crystal  symmetry  system  functional  remark  result
trigonal MoZrN  P31m, No. 157  -  LDA  doubtful: it includes the strain energy of another functional's geometry  formation energy -1.12 eV/atom
rhombohedral In4HgAs4Se  R3m, No. 160  constrained to the HgIn4As4S lattice  HISS  -  theoretical band gap 0.80 eV
triclinic Hg6As2ICl2  P-1, No. 2  -  r2SCAN+rVV10  -  Hg 5d orbital occupancy per atom 9.9; occupied Hg 5d band center relative to the Fermi level -7.28 eV; As 4s orbital occupancy per atom 1.9; occupied As 4s band center relative to the Fermi level -11.34 eV; As 4p orbital occupancy per atom 3.7; occupied As 4p band center relative to the Fermi level -3.74 eV
monoclinic InMg2AgSe4  Cm, No. 8  -  r2SCAN+rVV10  -  formation energy -0.95 eV/atom
cubic IrOsSc2  Fm-3m, No. 225  -  r2SCAN  -  density of states at the Fermi level 0.47 per eV per atom
trigonal CrBiTeO6  P-31c, No. 163  for T = 600 K  r2SCAN+U  -  frequency at which the normalised accumulated lattice thermal conductivity for 100 nm crystallites reaches 50% 89 1/cm; frequency at which the normalised accumulated lattice thermal conductivity for 100 nm crystallites reaches 90% 364 1/cm
cubic GaAs (110)/tetragonal MgSiAs2 (110) junction, lattice match 2  -  -  r2SCAN+rVV10  -  work of separation 0.89 J/m^2; closest atomic contact across the interface 2.38 Å; interfacial dipole 0.24 eV
SrMgAgAu2  I-4m2  -  r2SCAN  -  bare conduction-electron plasma energy Ep 5.34 eV; lowest unscreened intraband plasma energy over electric-field directions 5.02 eV; lowest-energy plasmon 7.47 eV; −ε1/ε2 at 633 nm 0.94; solar absorptance of an opaque sample 28 %; T_lum (film thickness 10 nm) 37 %
hexagonal InNiZr  P-62m, No. 189  -  r2SCAN  -  bare conduction-electron plasma energy Ep 2.56 eV; lowest unscreened intraband plasma energy over electric-field directions 0.70 eV; lowest-energy plasmon 14.21 eV; solar absorptance of an opaque sample 44 %; T_lum (film thickness 10 nm) 17 %; spectral width of the hyperbolic regime 0.29 eV
monoclinic AlGa5Ag4  P2/m, No. 10  -  r2SCAN  -  plasma frequency 7.48 eV; root mean square (RMS) electron velocity on the Fermi surface 11.0 ×10⁵ m/s; product of resistivity and mean free path 10.3 ×10⁻¹⁶ Ω m²; smallest intraband plasma frequency 5.57 eV; ħω_p (max) 8.64 eV; best-axis ρλ 7.74 ×10⁻¹⁶ Ω m²
K14Zn3As6O  R-3  (10-11) surface  r2SCAN+rVV10  -  surface energy 0.30 J/m^2
rhombohedral SnIn2NiO6  R3, No. 146  for T = 300 K  r2SCAN+U  -  Λ_median of heat-carrying phonons 96 nm; median group velocity of heat-carrying phonons 3.1 km/s; median relaxation time τ of the heat carriers 25 ps
orthorhombic PtIr2Mo2B5  Imm2, No. 44  193Ir nuclear gamma resonance (NGR) spectrum  r2SCAN  -  δ(Ir) relative to metallic Ir -0.05 mm/s
monoclinic BiCa2F  P21/c, No. 14  F_Bi  r2SCAN+rVV10 with HSE06 band edges  further charges may be stable  free-to-bound emission linewidth at room temperature (electron capture in charge state +2) 0.34 eV
monoclinic NbCuO3  C2/m, No. 12  -  an optimally tuned hybrid (PBE-based, with a spin-orbit correction)  -  theoretical lowest direct band gap minus fundamental band gap from the optimally tuned hybrid 0.04 eV
hexagonal CuCo6P4  P-6m2, No. 187  -  r2SCAN  -  incompressibility 227 GPa
hexagonal Na3Ca3Sb2Bi  P-62m, No. 189  -  SCAN+rVV10  -  electron effective mass 0.17 m_e
monoclinic ZrGaF5  P21/c, No. 14  -  r2SCAN shifted to the HSE06 gap  -  static refractive index n(0) 1.75; electronic dielectric constant 3.06; RI at 589 nm 1.79; Δn (long-wavelength limit) 0.074; Δn(589 nm) 0.095; νd 25
monoclinic Ca4GeSb  C2/c, No. 15  -  r2SCAN  -  magnetization 0.018 T; spin polarization ratio at the Fermi level -68 %
rhombohedral Pt6PdSr3B2  R-3m, No. 166  -  r2SCAN  -  density of states at the Fermi level 0.17 per eV per atom
rhombohedral Cu9ZrSc2  R-3m, No. 166  -  r2SCAN  -  real part of the dielectric function at 633 nm -7.6; dielectric loss factor ε″ at 633 nm wavelength 15
tetragonal W5Si3 (100) on cubic SrSe (100)  -  -  r2SCAN+rVV10 with HSE06 band edges  this method failed a lab check: a barrier's change between two metals on one substrate  barrier height ΦBn 1.25 eV; barrier height ΦBp 1.69 eV
Cd11Zn4AlPTe15  Cm  -  HSEsol  -  mass density 5.74 g/cc; energy above the convex hull of competing phases 34 meV per atom
monoclinic Al2K3As3  P21/m, No. 11  C_As, 2e (0.31, 0.25, 0.47), under optimal growth conditions for forming this defect  r2SCAN+rVV10 with HSE06 band edges  further charges may be stable  defect formation energy of the 0 charge state for EF at the valence band edge 1.36 eV; defect formation energy of the -1 charge state for EF at the valence band edge 1.97 eV